Pd2LiSi (Fm-3m, #225) | r2SCAN | volume of the conventional unit cell (16 atoms): 205.8 Å³ | volume per atom: 12.86 Å³
Mg3SeTe2 (Immm, #71) | PET-MAD-S 1.6 (machine-learned potential) | volume of the conventional unit cell: 292.2 Å³ | number of formula units Z: 2
brookite titanium dioxide (Pbca, #61) | rigid-ion Morse (force field) | volume of the conventional unit cell (24 atoms): 259.5 Å³
Zn2CaSb2 (P-3m1, #164) | r2SCAN | volume of the conventional unit cell: 127.5 Å³ | number of formula units Z: 1
cadmium oxide (P63/mmc, #194) | r2SCAN | volume of the conventional unit cell (Z = 2): 61.28 Å³ | volume per atom: 15.32 Å³
rhombohedral germanium selenide (R3m, #160) | r2SCAN+D4 | volume of the conventional unit cell (hexagonal axes): 139.4 Å³ | number of atoms in the cell: 6 | volume per atom: 23.23 Å³
Sb3Ga2P4As (R3m, #160) | PET-MAD-S 1.6 (machine-learned potential) | volume of the conventional unit cell (hexagonal axes, 30 atoms): 858.7 Å³
SnGe (F-43m, #216) | PBE | volume of the conventional unit cell: 241.0 Å³ | number of formula units Z: 4
C8H8EuNO9 (P-1, #2) | r2SCAN+rVV10 | volume of the conventional unit cell: 527.0 Å³ | number of formula units Z: 2
L10 MnPt | MACE-MPA-0 (machine-learned potential) (remark: doubtful: it relaxed to a cell whose proportions differ from the given one's by over 8%) | volume of the conventional unit cell: 30.02 Å³ | number of formula units Z: 1
MnLiF3 (R-3, #148) | MACE-MPA-0 (machine-learned potential) (remark: not the ground state) | volume of the conventional unit cell (hexagonal axes, 30 atoms): 366.4 Å³
HfMg2Sc4 (Cmmm, #65) | r2SCAN | volume of the conventional unit cell: 340.8 Å³ | number of atoms in the cell: 14 | volume per atom: 24.34 Å³